Computed values

Crystal; Symmetry; System; Method; Result
TiPb₃O₅; P2₁, No. 4; -; DFT-r2SCAN; B0 25 GPa
Ru₆V₅Ge; P2/m, No. 10; -; DFT-r2SCAN; 46 component of the elastic stiffness tensor in Voigt notation 9.4 GPa
sodium hydrogen fluoride; R3̄m, No. 166; negative charge carriers (e⁻); HSE06 + SOC; "Seebeck coefficient S at T = 600 K and doping concentration 1e+18 cm⁻³ -522 μV K⁻¹; Seebeck coefficient S at T = 600 K and doping concentration 1e+19 cm⁻³ -326 μV K⁻¹; Seebeck coefficient S at T = 600 K and doping concentration 1e+20 cm⁻³ -145 μV K⁻¹"
K2CaCdSb2; P-4m2; -; AM05; electron effective mass 0.12 mₑ
Ag₂BaS₂; P3̄m1, No. 164; -; DFT-r2SCAN; "mh (∥ ab) 0.74 mₑ; c-axis hole mass mh,c 1.3 mₑ"
BaInGeF; P4/nmm; -; r2SCAN+rVV10; "average self-force constant of Ba 81 N/m; average self-force constant of In 91 N/m; average self-force constant of Ge 83 N/m; average self-force constant of F 55 N/m"
RhCoSc₂; P4/mmm, No. 123; -; DFT-r2SCAN; "CIELAB lightness L* 71; CIE 1976 a* coordinate 2; CIE b* -3; colour coordinate C* (CIELAB) 3"
Ag₂K₃CsSb₂; Pm, No. 6; -; r2SCAN+rVV10; "mean Bader charge on cesium atoms 0.66 e; mean Bader charge on potassium atoms 0.75 e; mean Bader charge on silver atoms -0.33 e; mean Bader charge on antimony atoms -1.13 e"
Ga₂AgSc; Fm3̄m, No. 225; -; DFT-PBEsol; softest optical mode frequency at q = 0 (negative if unstable) 113.5 cm⁻¹
Pt₃Ti₃Ge₂Si; I4̄m2, No. 119; -; PET-OMAD-S (machine-learned potential); softest optical mode frequency at q = 0 (negative if unstable) 85.70 cm⁻¹
ordered Sr₀.₇₅Ca₀.₂₅Rh₂; R3m, No. 160; -; DFT-r2SCAN; "11 component of the elastic stiffness tensor in Voigt notation 179 GPa; 12 component of the elastic stiffness tensor in Voigt notation 97.4 GPa; 13 component of the elastic stiffness tensor in Voigt notation 92.2 GPa; 33 component of the elastic stiffness tensor in Voigt notation 179 GPa; 44 component of the elastic stiffness tensor in Voigt notation 38.9 GPa; 14 component of the elastic stiffness tensor in Voigt notation -3.3 GPa"
Rh₃Fe₂Cr; Cmmm, No. 65; -; DFT-r2SCAN; ΔEf -0.2 eV atom⁻¹
strontium peroxide; C2/c, No. 15; evaluated at temperature T = 300 K; DFT-r2SCAN; "κL ∥ a (within one 100 nm grain) 4.1 W/mK; b-axis κph within one 100 nm crystallite 4.3 W/mK; lattice thermal conductivity κL of an individual 100 nm crystallite along the c axis 4.0 W/mK"
In₂Pd₂Ba; I4/mmm, No. 139; -; DFT-r2SCAN; "abs(CQ) for Pd 115 MHz; highest zero-field quadrupole resonance frequency of the Pd nuclei 34.4 MHz; electric field gradient (EFG) Vzz at indium nuclei 3.27 ×10²¹ V/m²; (Vxx − Vyy)/Vzz at the In site 0.00; abs(CQ) for In 61.0 MHz; highest zero-field quadrupole resonance frequency of the In nuclei 10.2 MHz"
Co₄V₄SiGe₃; P4̄3m, No. 215; pressurized to 8 GPa; DFT-PBEsol; softest optical mode frequency at q = 0 (negative if unstable) 157.7 cm⁻¹
Tl3TeO3F3; R3m; -; DFT-r2SCAN; "mh (∥ ab) 7.6 mₑ; c-axis hole mass mh,c 7.2 mₑ"